Q: What does r2SCAN meta-GGA give for Mn13Y10C18 (I-43m)?
A: The shear modulus is 98.2 GPa, the Young's modulus is 239 GPa, the Poisson ratio is 0.22, the density is 5.74 g/cm³, the hydrostatic bulk modulus is 142 GPa and the universal anisotropy index is 0.13.